First-principles data

Calculations on YCrO4 (space group I41/amd) with r2SCAN+U yield a conventional cell volume of 316.1 Å³, a number of formula units Z of 4 and a volume per atom of 13.17 Å³.
With rev-vdW-DF2, we obtain for Ge2SbGaTe5 (space group P3m1, No. 156) a volume of the unit cell of 255.6 Å³ and a number of atoms in the cell of 9.
Calculations on ZnCu2Pt2 (space group R-3m, No. 166) with PET-OMat-S (machine-learned potential) yield a unit cell volume (hexagonal axes, Z = 3) of 209.7 Å³.
Calculations on PtPdGe (space group P63mc, No. 186) with GGA-PBEsol yield a conventional cell volume (6 atoms) of 93.82 Å³.
With GGA-PBEsol, we obtain for AlAgO2 (space group P63/mmc, No. 194) a volume of the conventional unit cell (8 atoms) of 87.91 Å³ and a volume per atom of 10.99 Å³.
With r²SCAN, we obtain for TaNb4CrC3 (space group Cm) a volume of the conventional unit cell (18 atoms) of 240.5 Å³.
With HSE, we obtain for rock-salt GaTe (space group Fm-3m) a unit cell volume of 200.2 Å³ and a number of atoms in the cell of 8.
With r²SCAN, we obtain for Zr3Ge2 (space group P4/mbm, No. 127) a conventional cell volume of 194.9 Å³ and a number of formula units Z of 2.